Computed values

Compound  Symmetry  Case  Method  Volume [Å³ per atom]
CaSiO2S  P4mm  -  rMS-RPBEl  13.8
AgAlLiSc  F-43m, cubic  -  LDA  15.9
AgLaY4  P4/mmm, tetragonal  -  PBEsol  29.0
GaHf4O8  F-43m, cubic  (001) in-plane biaxial strain of -1%  CHGNet 0.3.0 (machine-learned potential)  15.3
HgLiRbSe2  I-4m2, tetragonal  -  PET-OMAD-S (machine-learned potential)  26.0
In2La3Zn  P4/mmm, tetragonal  -  r²SCAN  29.5
CdGa3  Cmmm, orthorhombic  [010] axis strained uniaxially by -2%  SevenNet-0 (machine-learned potential)  20.4
In2MgY2  P4/mbm, tetragonal  -  r²SCAN  26.9
Cl6K2RbSc  R-3, rhombohedral  [11-20] axis strained uniaxially by +0.5%  r2SCAN+D3(BJ)  31.3
Rb2LiIrCl6  P-3m1  -  r2SCAN+rVV10  24.5
BrCl2InZn  P21/m, monoclinic  -  r2SCAN+rVV10  27.2
HfZrAl2  P4/mmm  -  r²SCAN  18.9